First-principles data

Ir8Te9S3 in P1 | PBEsol | average nearest-neighbor distance around Te (CN = 4): 2.638 angstrom
BrMoNdO4 in P-1 | r²SCAN | heat of formation: -2.63 eV atom⁻¹
ordered Mg0.5Zn0.5S in Pmn21 | r²SCAN | elastic constant C11: 106 GPa | elastic constant C12: 53.0 GPa | elastic constant C13: 43.3 GPa | elastic constant C22: 107 GPa | elastic constant C23: 46.6 GPa | elastic constant C33: 113 GPa
rocksalt strontium oxide(100) surface in Fm-3m | band alignment in G0W0 (on r2SCAN's bands) | E_vac − E_VBM (G0W0, lowest-energy surface): 5.30 eV | surface EA (G0W0): -0.32 eV [observed: SrO (Fm-3m): surface electron affinity 1 eV]
FeAsO4 in P6422 | r2SCAN+U | Weiss temperature θW: -154 K
F6K2MoNa(210) surface in Fm-3m | r2SCAN+U | surface energy per unit area: 0.53 J/m²
Au2Fe3 in I4/mmm | r²SCAN | m(Au): 0.07 μB
In2Te3 in P61 | r2SCAN+rVV10 | me* (DOS): 1.7 m_0 | 300 K effective density of conduction-band states NC: 5.7e+19 cm⁻³ | ΔE to next CB: 0.00 eV | hole effective mass: 1.2 m_0 | mdh*: 1.0 m_0 | Nv at room temperature: 2.5e+19 cm⁻³ [observed: In2Te3 (F-43m): hole mass 1.23 m_e (300 K)]
BiCd2HfO6 in R3 | r²SCAN | magnitude of CQ(Hf): 259 MHz | maximum hafnium nuclear quadrupole resonance (NQR) frequency: 55.6 MHz
Cd2FeNpO6 in P-1 | r2SCAN+U | m(Fe): 3.39 μB | m(Np): 1.14 μB
Ba2IrO4 in I4/mmm, neutral O vacancy, site 4c at 0 0.5 0, O-rich | r²SCAN | energy of formation with atoms fixed at their unrelaxed positions: 3.67 eV | change in total magnetization: 2.2 μB
TaTi2Zr in P4/mmm | r²SCAN | ρλ figure of merit along the worst transport axis: 18.2 ×10⁻¹⁶ Ω m²
CaO6PbSrZr in R3 | WC (remark: doubtful: it includes the strain energy of another functional's geometry) | ΔE_mix vs. R3 Ca2ZrPbO6 and R3 Sr2ZrPbO6: 9.257 meV per atom
a-La2O3, native O interstitial, mean over sites | HSE06 (remark: this method missed its lab check; a learned potential made the glass; only 2 of 4 sites gave a value; often inside a band) | vertical CTL (0 → +1) vs. VBM: -0.18 eV | energy separation from the vertical 0 → +1 level up to the conduction band edge: 4.87 eV
FePt (iron platinum) in Pmma | r²SCAN | elastic constant C44: 41.9 GPa | elastic constant C55: 54.1 GPa | elastic constant C66: 63.6 GPa
largely disordered PbTa/a-Al2O3 interface, with 4.5 interfacial O atoms per nm² | r²SCAN (remark: a learned potential made the glass; this method failed its lab check) | gate electrode EWF: 4.270 eV